Formula  Space group  System  Method  Remark  Result
Ti₂NbNi₂  P4/mbm, no. 127  -  r²SCAN  -  bare plasma frequency ω_pl 3.11 eV; rms electron group velocity at E_F 2.73 ×10⁵ m/s; resistivity–mean free path product (ρλ) 15.0 ×10⁻¹⁶ Ω m²; ħω_p,min 2.24 eV; highest plasma frequency ω_p in any direction 4.36 eV; ρλ product along the best axis 8.53 ×10⁻¹⁶ Ω m²
La₃Cu  Pnma, no. 62  +0.75% (001) biaxial strain  r²SCAN  -  electronic density of states near the Fermi level (within about 0.4 eV) 1.194 states/eV per atom; E_strain 0.513 meV atom⁻¹; ⟨σ_∥⟩ (tension positive) 0.418 GPa
Ni8PtAs2  Cm  -  r²SCAN  -  mean Bader atomic volume of nickel 10.7 Å^3; mean Bader atomic volume of platinum 17.7 Å^3; mean Bader atomic volume of arsenic 14.0 Å^3
LuSbS₄  C2/c, no. 15  -  HSE  -  atomic volume 22.3 Å3/atom
VTe2  P-3m1  -  r²SCAN+D3(BJ)  without LO-TO splitting  highest optical phonon frequency at Γ 267 cm-1
Ag6Au2In  Immm  -  GGA-PBEsol  -  bulk modulus B 124 GPa
Y₂ZnSe₄  Fd-3m, no. 227  -  r²SCAN+rVV10  -  EFG tensor eigenvalue V_zz for Y 2.14 ×10²¹ V/m²; quadrupole asymmetry parameter for yttrium 0.00; EFG tensor eigenvalue V_zz for Zn 0.00 ×10²¹ V/m²; EFG tensor eigenvalue V_zz for Se 14.8 ×10²¹ V/m²; quadrupole asymmetry parameter for selenium 0.00
YPS  Pnma, no. 62  (100) slab, top layer P, then YS, from the bulk band edges  HSE  -  surface ionization potential (IP) 4.65 eV
MgGa₂SiN₄  Pmn2₁, no. 31  -  r²SCAN  -  modulus of rigidity 113 GPa; modulus of elasticity 283 GPa
LaScSi  I4/mmm, no. 139  -  r²SCAN  -  La RMS displacement per axis at 0 K 0.037 Å; Sc RMS displacement per axis at 0 K 0.051 Å; Si RMS displacement per axis at 0 K 0.054 Å
Ti₂ON₂  P1, no. 1  -  r²SCAN  -  DOS effective mass m_d* of the conduction band 1.0 m0; effective density of states for electrons at T = 300 K 2.6e+19 cm^-3; energy of the next conduction band above the lowest one 0.56 eV; effective mass of a hole (m*_h) 1.4 m0; density of states effective mass of holes 1.8 m0; VB effective density of states at 300 K 6e+19 cm^-3
luzonite (Cu₃AsS₄)  -  -  r²SCAN  may be too low, without LO-TO splitting  upper limit of the phonon spectrum 350 cm-1